With r2SCAN+rVV10, we obtain for CaH4B2O6 (C2/c) a unit cell volume of 415.5 Å³, a number of atoms in the cell of 52 and a volume per atom of 7.990 Å³. Calculations on SnSr2S3F2 (Pnma, #62) with r2SCAN+rVV10 yield a cell volume of 660.8 Å³, a number of atoms in the cell of 32 and a volume per atom of 20.65 Å³. With MS1, we obtain for Cu3V (Pm-3m, #221) a unit cell volume of 50.05 Å³ and a number of atoms in the cell of 4. Calculations on SnSb (I-4m2, #119) with DFT (PBE) yield a volume of the unit cell of 119.5 Å³, a number of formula units Z of 2 and a volume per atom of 29.87 Å³. With GFN1-xTB (tight binding), we obtain for TiS (P4/nmm, #129) a unit-cell volume (4 atoms) of 63.79 Å³. With vdW-DF2, we obtain for ScGeSe3 (Cmc2_1, #36) a unit cell volume (Z = 4) of 571.5 Å³ and a volume per atom of 28.58 Å³. With PET-OMat-S (machine-learned potential), we obtain for Ag2La (P6/mmm, #191) a unit cell volume of 74.74 Å³ and a number of formula units Z of 1. With r2SCAN meta-GGA, we obtain for WSi7C8 (P3m1) a volume of the conventional unit cell (16 atoms) of 170.5 Å³. Calculations on β-TiAl2O5 (Cmcm, #63) with r2SCAN meta-GGA yield a cell volume V (32 atoms) of 324.8 Å³. With r2SCAN meta-GGA, we obtain for Pb4TeS2Se (Pmmm, #47) a unit cell volume (8 atoms) of 236.6 Å³. With DFT (PBEsol), we obtain for VFe (Pm-3m, #221) a cell volume of 22.86 Å³ and a number of atoms in the cell of 2. With HSE06 hybrid DFT, we obtain for Ru5IrNi3 (P31m) a unit cell volume of 113.7 Å³ and a number of atoms in the cell of 9. With DFT (PBEsol), we obtain for TiSnPb2O6 (P4/mmm, #123) a volume of the conventional unit cell of 128.0 Å³ and a number of formula units Z of 1. Calculations on SrNiOS (P4/nmm) with r2SCAN meta-GGA yield a unit cell volume of 137.5 Å³ and a number of atoms in the cell of 8. Calculations on Pd2Ge (I4/mmm, #139) with r2SCAN meta-GGA yield a conventional cell volume of 98.61 Å³ and a number of atoms in the cell of 6. With r2SCAN meta-GGA, we obtain for Lu2MgN (P6_3/mmc, #194) a volume of the conventional unit cell of 160.7 Å³, a number of formula units Z of 2 and a volume per atom of 20.09 Å³. With DFT (PBE), we obtain for GeSi7C8 (P3m1, #156) a volume of the conventional unit cell of 171.0 Å³ and a number of formula units Z of 1. Calculations on Sc3Tm3S8 (R-3m, #166) with DFT (PBE) yield a volume of the unit cell (hexagonal axes, 42 atoms) of 886.6 Å³. With HSE06 hybrid DFT, we obtain for SiC (P-3m1) a unit cell volume (Z = 8) of 166.9 Å³. Calculations on Li6H2ClF3 (Cm, #8) with SevenNet-0 (machine-learned potential) (remark: doubtful: it relaxed to a cell whose proportions differ from the given one's by over 8%) yield a unit cell volume (Z = 2) of 246.1 Å³. Calculations on Ti3VCN3 (Amm2) with MACE-MPA-0 (machine-learned potential) yield a unit cell volume of 149.8 Å³, a number of atoms in the cell of 16 and a volume per atom of 9.364 Å³. With PET-OMAD-S (machine-learned potential), we obtain for LaCa2Sr (P4/mmm, #123) a conventional cell volume of 163.4 Å³, a number of atoms in the cell of 4 and a volume per atom of 40.85 Å³. Calculations on Cd2ZnSTe2 (Cm) with DFT (PBE) yield a unit cell volume of 363.3 Å³ and a number of atoms in the cell of 12. Calculations on MgRbSbCl6 (P312, #149) with r2SCAN meta-GGA yield a unit cell volume of 286.1 Å³ and a number of atoms in the cell of 9.